Computed values

| formula | space group | system | method | result |
|---|---|---|---|---|
| ordered FeSe0.5S0.5 | P4mm | - | r2SCAN+rVV10 and HSE06 | maximum polar-mode LO frequency ωLO 337 cm^-1 |
| La2GaTe | R-3m | - | PBEsol | electronic density of states near the Fermi level (within about 0.2 eV) 0.678 states/eV per atom; mean Fermi velocity ⟨vF⟩ 3.378 10⁵ m/s; Hill-averaged shear modulus GH 21.71 GPa; aggregate Young's modulus Y (VRH) 57.55 GPa; total energy with respect to the Cmcm structure 85.59 meV per atom; ν_VRH 0.326 |
| YCu3V4O12 | C2/m | - | r2SCAN+U | Im ε_inter at ħω = 0.5 eV 5.5; Im ε_inter at ħω = 0.75 eV 8.9; Im ε_inter at ħω = 1 eV 8.7; Im ε_inter at ħω = 1.25 eV 6.3; Im ε_inter at ħω = 1.5 eV 5.7; Im ε_inter at ħω = 2 eV 3.6 |
| Ni4SnAs3 | Imm2 | (101) surface, no spin | r2SCAN | surface formation energy 0.98 J/m^2 |
| CoPd6Cu | P4/mmm | - | r2SCAN | mean Co Bader volume 10.9 Å³; mean Pd Bader volume 15.2 Å³; mean Cu Bader volume 11.3 Å³ |
| Pd6PtAu2 | C2/m | - | r2SCAN | Pd 4d orbital occupancy per atom 9.3; occupied Pd 4d band centre relative to EF -2.41 eV; Pt 5d orbital occupancy per atom 8.9; occupied Pt 5d band centre relative to EF -2.89 eV; Au 5d orbital occupancy per atom 9.7; occupied Au 5d band centre relative to EF -4.01 eV |
| VSb2 | I4/mcm | -3% biaxial strain in the (110) plane, other dimensions held | PBEsol+DMFT | largest lasting magnetic moment of any d shell in the paramagnetic regime 0.354 μ_B; largest unscreened (instantaneous) d-shell local moment 1.885 μ_B; QP mass enhancement 1.307 |
| Ca2TeCl2 | P-3m1 | - | WC | calculated band gap 2.59 eV |